First-principles data

Zr₃ON₃I in #63
functional: DFT-r2SCAN
unit cell volume (Z = 4): 506.9 Å³

RhSe in #63
functional: r2SCAN+rVV10
cell volume V: 169.8 Å³
number of atoms in the cell: 8
volume per atom: 21.22 Å³

rutile-type RuO₂
functional: r2SCAN+D3(BJ)
volume of the conventional unit cell: 61.99 Å³
number of atoms in the cell: 6
volume per atom: 10.33 Å³

HgZn₃Se₂Te₂ in #160
functional: MACE-MPA-0 (machine-learned potential)
cell volume V (hexagonal axes): 680.7 Å³
number of formula units Z: 3